Computed values

Task: estimate the r2SCAN result for V2Mo (space group Fmmm).
Answer: volume-normalized absorption cross section of a small nanosphere in water (400–700 nm) 11 μm²/μm³ and volume-normalized absorption cross section of a small nanosphere in water (700–1350 nm) 4.2 μm²/μm³